Simulation summary

Task: estimate the LDA result for Ti2Ni3Pd3 (C222).
Answer: volume of the unit cell (Z = 2) 203.0 Å³ and volume per atom 12.69 Å³

Q: What does r2SCAN give for tetragonal CMo8P3 (P422)?
A: The cell volume V (12 atoms) is 162.5 Å³.